Simulation summary

## Zr<sub>4</sub>ZnSb (P4/mcc, tetragonal)
DFT (r2SCAN) results
Zr 4d partial density of states at the Fermi level per eV per Zr atom: 1.02
Zn 3d partial density of states at the Fermi level per eV per Zn atom: 0.028
Sb 5s partial density of states at the Fermi level per eV per Sb atom: 0.020
Sb 5p partial density of states at the Fermi level per eV per Sb atom: 0.12

## C<sub>13</sub>H<sub>16</sub>FNO (P2<sub>1</sub>, monoclinic)
r2SCAN+rVV10 results
absolute value of eQV_zz/h at the nitrogen nucleus: 3.48 MHz
maximum nitrogen nuclear quadrupole resonance (NQR) frequency: 2.83 MHz
electric field gradient V<sub>zz</sub> at F: 27.3 ×10²¹ V/m²
asymmetry parameter η of the F EFG tensor: 0.18

## Pb<sub>4</sub>(BO<sub>3</sub>)<sub>2</sub>(SO<sub>4</sub>) (P2<sub>1</sub>/c, monoclinic)
DFT (r2SCAN) results
ΔE<sub>hull</sub>: 2 meV per atom
energy of cohesion: 5.04 eV atom⁻¹
D<sub>calc</sub>: 6.91 g/cm3
formation energy E<sub>f</sub> calculated with spin–orbit coupling (SOC): -1.729 eV atom⁻¹
experimental value: density = 7 g/cm³ (monoclinic, X-ray density)

## Rh<sub>2</sub>TiS<sub>4</sub> (C2/m, monoclinic)
DFT (r2SCAN) results
bulk/shear modulus ratio: 1.78
longitudinal elastic wave velocity (v<sub>l</sub>): 5.83 km/s
speed of sound (transverse waves): 3.31 km/s
mean sound velocity v<sub>m</sub>: 3.68 km/s
Debye temperature (Θ<sub>D</sub>): 426 K
minimum lattice thermal conductivity: 1.0 W m-1 K-1